Task: estimate the PBEsol+DMFT result for the (100) face of Ti-Al compound Ti2Al5 in C2/m (5.7 Å thick film).
Answer: Sommerfeld coefficient γ 24.304 mJ/(mol K²)

Q: What does PBEsol+DMFT give for the Zr-Rh-Ga compound ZrRhGa in P-6m2?
A: The Sommerfeld coefficient γ is 5.166 mJ/(mol K²).

Q: What does PBEsol+DMFT give for barium platinum nickel sulfide (Ba2PtNiS6) in Fm-3m?
A: The Sommerfeld coefficient γ is 28.11 mJ/(mol K²).

Q: What does PBEsol+DMFT give for scandium rhodium aluminum silicide (Sc3RhAl3Si2) in P-62m?
A: The Sommerfeld coefficient γ is 6.588 mJ/(mol K²).

Q: What does PBEsol+DMFT give for cobalt silicide (Co3Si2) in R-3m?
A: The Sommerfeld coefficient γ is 24.935 mJ/(mol K²).

Q: What does PBEsol+DMFT give for nickel palladium silicide (NiPdSi2) in P4mm?
A: The Sommerfeld coefficient γ is 2.752 mJ/(mol K²).

Task: estimate the PBEsol+DMFT result for titanium antimonide (Ti3Sb) in Pm-3m.
Answer: Sommerfeld coefficient γ 18.060 mJ/(mol K²)

Q: What does PBEsol+DMFT give for 2H-NbS2 in P63/mmc?
A: The Sommerfeld coefficient γ is 7.776 mJ/(mol K²).
As measured, NbS2 (P63/mmc) has a Sommerfeld coefficient of 18 mJ/(mol K²) (2H, approximate value).

Task: estimate the PBEsol+DMFT result for La2Rh4CuNiB2 in I4/mmm.
Answer: Sommerfeld coefficient γ 16.65 mJ/(mol K²)

Task: estimate the PBEsol+DMFT result for Rh2Ni in P-3m1.
Answer: Sommerfeld coefficient γ 17.088 mJ/(mol K²)

Q: What does PBEsol+DMFT give for the Ni-Li-Cu compound Ni8Li3Cu in P-3m1?
A: The Sommerfeld coefficient γ is 128.0 mJ/(mol K²).

Q: What does PBEsol+DMFT give for calcium hafnium ruthenium oxide (Ca4Hf3RuO12) in P4/mmm?
A: The Sommerfeld coefficient γ is 35.98 mJ/(mol K²).

Task: estimate the PBEsol+DMFT result for the W-Rh-Co compound W2RhCo in I4/mmm.
Answer: Sommerfeld coefficient γ 5.360 mJ/(mol K²)

Q: What does PBEsol+DMFT give for the Ta-Ti compound TaTi in P-3m1 (2/2 superlattice)?
A: The Sommerfeld coefficient γ is 8.192 mJ/(mol K²).

Q: What does PBEsol+DMFT give for the Nb-Co-Ni-Ag compound NbCo3NiAg in R3m (at p = 4 GPa)?
A: The Sommerfeld coefficient γ is 43.416 mJ/(mol K²).

Q: What does PBEsol+DMFT give for Ir3RuO8 in R-3?
A: The Sommerfeld coefficient γ is 33.80 mJ/(mol K²).

Task: estimate the PBEsol+DMFT result for the (11-20) surface of SrCuO6I in P312 (7.7 Å film).
Answer: Sommerfeld coefficient γ 29.286 mJ/(mol K²)

Task: estimate the PBEsol+DMFT result for ScCoC2 in P4/nmm.
Answer: Sommerfeld coefficient γ 1.596 mJ/(mol K²)

Q: What does PBEsol+DMFT give for LiRuO3 in R-3m?
A: The Sommerfeld coefficient γ is 9.260 mJ/(mol K²).

Task: estimate the PBEsol+DMFT result for niobium molybdenum boride (NbMoB4) in P6/mmm (1/1 superlattice).
Answer: Sommerfeld coefficient γ 6.384 mJ/(mol K²)

Q: What does PBEsol+DMFT give for Hf3NbC2Si2 in P3m1?
A: The Sommerfeld coefficient γ is 10.232 mJ/(mol K²).

Q: What does PBEsol+DMFT give for the Co-Cu-Al compound Co3CuAl2 in P4mm (biaxially strained by -3% in the (001) plane)?
A: The Sommerfeld coefficient γ is 40.416 mJ/(mol K²).

Task: estimate the PBEsol+DMFT result for the Ta-Co-Al compound TaCo2Al in Fm-3m (+1% (001) biaxial strain, out-of-plane dimension fixed).
Answer: Sommerfeld coefficient γ 20.996 mJ/(mol K²)

Q: What does PBEsol+DMFT give for the Pt-Co-Ni-Al compound Pt2Co4NiAl7 in Pm?
A: The Sommerfeld coefficient γ is 49.57 mJ/(mol K²).

Task: estimate the PBEsol+DMFT result for Ti2FeIr2PdTl2 in P-4m2.
Answer: Sommerfeld coefficient γ 10.920 mJ/(mol K²)

Q: What does PBEsol+DMFT give for YTi2As3 in I4/mmm?
A: The Sommerfeld coefficient γ is 13.590 mJ/(mol K²).

Task: estimate the PBEsol+DMFT result for the Pt-Rh-Li-Au compound Pt4Rh6LiAu in I4/mmm.
Answer: Sommerfeld coefficient γ 49.43 mJ/(mol K²)

Task: estimate the PBEsol+DMFT result for Ti6Ga2C in Fm-3m.
Answer: Sommerfeld coefficient γ 71.091 mJ/(mol K²)

Task: estimate the PBEsol+DMFT result for barium palladium silicide (BaPd2Si) in R-3m.
Answer: Sommerfeld coefficient γ 5.256 mJ/(mol K²)

Task: estimate the PBEsol+DMFT result for zirconium titanium silicide (ZrTiSi) in I4/mmm (biaxially strained by -1.2% in the (001) plane).
Answer: Sommerfeld coefficient γ 7.746 mJ/(mol K²)

Task: estimate the PBEsol+DMFT result for the La-Co-Ga compound LaCo2Ga in P63/mmc.
Answer: Sommerfeld coefficient γ 20.668 mJ/(mol K²)

Q: What does PBEsol+DMFT give for Ta3Nb3CN2 in P3m1?
A: The Sommerfeld coefficient γ is 10.503 mJ/(mol K²).